Simulation summary

compound  space group  theory  result
CaNi2O4  P21/m  r2SCAN  volume of the unit cell (Z = 2) 156.1 Å³; volume per atom 11.15 Å³
monoclinic CuO  C2/c, no. 15  revPBE+D3  volume of the unit cell 86.96 Å³; number of formula units Z 4